Simulation summary

- Ba2Co5Ge4 [#12]: DFT (r2SCAN) 11 component of the elastic stiffness tensor in Voigt notation 158 GPa, 12 component of the elastic stiffness tensor in Voigt notation 11.4 GPa, 13 component of the elastic stiffness tensor in Voigt notation 31.2 GPa, 22 component of the elastic stiffness tensor in Voigt notation 141 GPa, 23 component of the elastic stiffness tensor in Voigt notation 47.5 GPa, 33 component of the elastic stiffness tensor in Voigt notation 102 GPa
- LiTlTe2 [#122]: hybrid DFT (HSE06) calculated smallest direct band-gap energy Eg,dir 1.43 eV, calculated band gap with SOC 1.11 eV, calculated lowest direct energy gap with spin–orbit effects 1.11 eV
- AuAsF6 [#206]: DFT (r2SCAN) mean Au Bader volume 23.4 Å3, mean As Bader volume 5.1 Å3, mean F Bader volume 13.1 Å3
- KV4O10 [#63]: PBE0 (remark: in its own antiferromagnetic order) net spin moment 0.0 μ_B/atom
- Ba4Sb2O(001) (I4/mmm) with a ScSb(100) (Fm-3m) overlayer: r²SCAN+rVV10 closest atomic contact across the interface 3.16 angstrom, interfacial dipole 1.31 eV
- W2SeS3 [#187]: r²SCAN and r²SCAN+rVV10 high-frequency relative permittivity 11.0, lattice contribution to the permittivity ε_latt 0.05, refractive index n 3.32, Δn 1.314, sub-bandgap reflectance 0.288, αe 20.6 Å³ per formula unit
- PrHfPd6 [#123], (112)-oriented surface, slab: large: DFT (r2SCAN) adsorption energy E_ads of H at the r2SCAN level -0.83 eV, adsorption energy E_ads of N at the r2SCAN level 0.39 eV, hydrogen adsorption energy minus nitrogen adsorption energy with the r2SCAN meta-GGA functional -1.219 eV
- CaIrSiO6 [P-31c]: DFT (r2SCAN) hull distance 73 meV/atom, atomization energy per atom 5.50 eV atom⁻¹, density ρ 5.61 g cm⁻³, E_form (SOC) -2.077 eV atom⁻¹, cohesive energy including spin-orbit coupling 5.43 eV atom⁻¹
- FeCoSi [P-62m]: DFT (r2SCAN) EFG tensor eigenvalue Vzz for Fe 1.27 ×10²¹ V/m², EFG asymmetry parameter η at the Fe site 0.58, EFG tensor eigenvalue Vzz for Co -0.72 ×10²¹ V/m², EFG asymmetry parameter η at the Co site 0.00, magnitude of e²qQ/h at the Co site 7.29 MHz, highest-frequency Co NQR line 1.56 MHz
- strontium phosphide (Sr3P2) [#122], at T = 300 K: r²SCAN+rVV10 ω at 50% κph accumulation (100 nm grains) 38 cm-1, ω at 90% κph accumulation (100 nm grains) 88 cm-1
- rock-salt CsF [Fm-3m]: SCAN CBM effective mass 0.41 m₀
- SrV2O6(100) (Pnma) covered by HfO2(101) (P42/nmc): r²SCAN+rVV10 with HSE06 band edges VBO (HfO2 relative to SrV2O6) 2.45 eV, CBO (HfO2 relative to SrV2O6) 4.55 eV
- strontium selenite (SrSeO3) [#14]: r²SCAN+rVV10 with HSE06 band edges p-type doping limit above the VBM 0.89 eV, n-type doping limit below the CBM 2.09 eV
- GaAs(100) (F-43m) covered by MgGeAs2(100) (I-42d), lattice match 2: r²SCAN+rVV10 (remark: not checked against measurements) VBO (MgGeAs2 relative to GaAs) -0.30 eV, CBO (MgGeAs2 relative to GaAs) -0.01 eV
- Th3Co3Sb4 [#220]: DFT (r2SCAN) plasma energy ħω_p 0.94 eV, Fermi velocity vF (rms) 0.95 ×10⁵ m/s, λ × ρ0 57.8 ×10⁻¹⁶ Ω m², current spin polarisation P -100 %
- Mg2Ti3 [I4/mmm]: DFT (r2SCAN) density ρ 3.35 g cm⁻³, E_hull (compound itself excluded from the hull) 46 meV/atom, atomization energy per atom 3.45 eV atom⁻¹, DOS at EF 0.69 per eV per atom
- La2Mg4PdAg [Amm2]: DFT (r2SCAN) 44 component of the elastic stiffness tensor in Voigt notation 24.6 GPa, 55 component of the elastic stiffness tensor in Voigt notation 27.4 GPa, 66 component of the elastic stiffness tensor in Voigt notation 45.3 GPa
- TlNbOBr4 [C2]: HSE06 + spin-orbit coupling undoped Seebeck coefficient at 900 K 184 μV K⁻¹
- RbInO2 [#166]: PET-OMAD-S (machine-learned potential) (remark: without LO-TO splitting) highest optical phonon frequency at Γ 457 cm-1
- YGa3Al2 [#164], (10-10)-oriented surface, 11.7-Å-thick slab: DFT (PBEsol) density of electronic states g(E) within roughly 0.2 eV on either side of the Fermi level 0.409 states/eV per atom
- CsNaBi [#139]: DFT (r2SCAN) modulus of rigidity 6 GPa, Young's modulus (Y) 16 GPa
- AlGaN2(010) (Pmc21) [wurtzite (10-10)] with a Sc2C(01-11) (P-3m1) overlayer: r²SCAN+rVV10 (remark: this method failed a lab check: work of separation) work of separation per unit area 2.44 J/m^2
- a-Se0.74Si0.18Te0.08: r²SCAN with HSE06's shift (remark: a learned potential made the glass; this method failed a lab check: Tauc gap, between like materials) calculated Tauc gap 1.387 eV
- Ta3RuAl2C [Fd-3m]: DFT (r2SCAN) L* 78, CIELAB red-green coordinate a* -1, yellowness (b*) 2, C* (CIELAB color) 2
- ErNiAl4 [#63]: DFT (r2SCAN) bulk modulus K 103 GPa
- Gd3GaO6 [#36]: DFT (r2SCAN) me* along a 0.56 m₀, electron effective mass along the c axis 0.59 m₀, electron mass parallel to the b-axis 0.60 m₀
- CaSn4Te5 [#139]: r²SCAN+rVV10 density ρ 6.00 g cm⁻³, E_hull (compound itself excluded from the hull) 10 meV/atom, atomization energy per atom 3.46 eV atom⁻¹
- a-Ta0.54Si0.25Zr0.21Ox: r²SCAN+rVV10 (remark: a learned potential made the glass) density ρ 5.90 g cm⁻³
- Sr4SnS5 [#79]: r²SCAN+rVV10 maximum phonon frequency 290 cm-1, highest LO phonon frequency at Γ 290 cm-1, phonon band center 155 cm-1, Debye temp. (from avg. phonon frequency) 297 K, widest phononic band gap 0 cm-1, zero-point energy 28.7 meV/atom
- NiPS3 [R-3], P and S on each other's sites, charge: 0: r²SCAN+rVV10 defect formation energy E_form of a closely spaced antisite pair 3.25 eV
- BaPdS3 [#194]: DFT (PBEsol) (remark: without LO-TO splitting) highest optical phonon frequency at Γ 339 cm-1
- Na2Cr2PuS6 [#12]: DFT (r2SCAN) CBM effective mass 3.40 m₀